CsAuCl<sub>2</sub> (space group Pa-3) by r²SCAN => magnetic moment per formula unit 0.00 μB
SrO<sub>2</sub> (space group Immm) by r²SCAN => magnetic moment 0.00 μB/formula unit
Ca<sub>2</sub>CoAu<sub>3</sub> (space group C2/m) by PBEsol+SOC => total spin moment per formula unit 0.00 μB
ScFeH<sub>3</sub> (space group Cmcm) by r²SCAN => magnetic moment 0.00 μB per formula unit
NaGaTe₂ (space group I4/mcm) by HSE06+D3 => total magnetic moment per formula unit 0.00 μB
Na<sub>2</sub>LiSb (space group P6<sub>3</sub>/mmc) by r2SCAN+rVV10 => magnetic moment per formula unit 0.00 μB
Mn<sub>5</sub>FeGe<sub>2</sub> (space group Amm2) by LDA (remark: another spin order may be lower) => total spin moment 8.29 μB/formula unit
Sc7O2N5 (space group R-3m) by r²SCAN => magnetic moment 0.00 μB/formula unit
CdCoOS (space group P4/nmm) by HSE06 (remark: another spin order may be lower) => magnetic moment 2.86 μB per formula unit
RbMgCrBr<sub>6</sub> (space group P312) by PBEsol+U+SOC (remark: another spin order may be lower) => magnetic moment 3.00 μB per formula unit
SrAuP (space group P6<sub>3</sub>/mmc) by r²SCAN => magnetic moment 0.00 μB per formula unit
VHf<sub>2</sub>S<sub>3</sub>Se<sub>3</sub> (space group P3m1) by HSE06 (remark: another spin order may be lower) => total magnetic moment 1.00 μB per formula unit